Computed values

Q: What does DFT-r2SCAN give for Ni_Pt (12-fold site) in CaPt7Bi2P2 in I4/mmm (site fraction 1/14)?
A: The lattice parameter a is 3.982 Å, the unit-cell parameter c is 29.23 Å, the mean dopant-site bond length (CN = 12) is 2.887 Å and the volume change per atom is -0.702 %.

Task: estimate the r2SCAN+rVV10 result for WMoSeS3 in P-6m2.
Answer: E_above_hull 10 meV per atom, cohesion energy 5.27 eV per atom, mass density 6.73 g/cm³ and formation enthalpy with spin-orbit coupling -0.872 eV per atom

Q: What does DFT-r2SCAN give for the (10-10) surface of WCoGe in P-62m (15.6 Å film)?
A: The surface energy σ is 2.3 J/m^2.

Q: What does DFT-r2SCAN give for YAuGa2 in Cmcm?
A: The ε2^inter(0.5 eV) is 26, the ε2^inter(0.75 eV) is 19, the ε2^inter(1 eV) is 29, the ε2^inter(1.25 eV) is 36, the ε2^inter(1.5 eV) is 32 and the ε2^inter(2 eV) is 24.